Computed values

We ran HSE06 on K(Ba) in tetragonal Ba4Zr3O10 (space group I4/mmm) (reduced coordinates (0, 0, 0.3), position 4e) and found that its transition level above valence band (+1/-1) is 0.65 eV and its transition level below conduction band (+1/-1) is 4.04 eV.

When triclinic Co3TeO8 (space group P1) is calculated with r2SCAN+U, the field gradient Vzz (Te) is -2.70 ×10²¹ V/m² and the field gradient's asymmetry (Te) is 0.23.